First-principles data

Sc3IrCu (space group Cmcm) was studied in r2SCAN, where its density of states at the Fermi energy equals 0.66 per eV per atom.

CrSiPO (space group P4/nmm, tetragonal) was studied in r2SCAN, where its density of states at the Fermi energy equals 0.17 per eV per atom.

Ru2AuAl3 (space group Cmmm) was studied in r2SCAN, where its density of states at the Fermi energy equals 0.17 per eV per atom.

Within r²SCAN+rVV10, IrV3Te8 (space group C2/m, monoclinic) is found to have a density of states at the Fermi energy of 0.37 per eV per atom.

Within r2SCAN, CaZrRuO6 (space group P-31c, trigonal) is found to have a density of states at the Fermi energy of 0.47 per eV per atom.

Within r2SCAN, ZrRu2IrB (space group P4/mmm, tetragonal) is found to have a density of states at the Fermi energy of 0.27 per eV per atom.

Within r2SCAN, Y5CS4 (space group I4/mmm, tetragonal) is found to have a density of states at the Fermi energy of 0.32 per eV per atom.

Within r2SCAN, Y2MnNi4Ge3 (space group P-4m2, tetragonal) is found to have a density of states at the Fermi energy of 0.61 per eV per atom.

Within r2SCAN, Ag11Sb3 (space group Amm2) is found to have a density of states at the Fermi energy of 0.18 per eV per atom.

Within r2SCAN, Hf7Sb2As2 (space group Imm2, orthorhombic) is found to have a density of states at the Fermi energy of 0.64 per eV per atom.

Within r2SCAN, Cu2ZnSnSe3S (space group Cm, monoclinic) is found to have a density of states at the Fermi energy of 0.002 per eV per atom.

Within r²SCAN+rVV10, Tl3InCr2Se6 (space group C2/m, monoclinic) is found to have a density of states at the Fermi energy of 0.047 per eV per atom.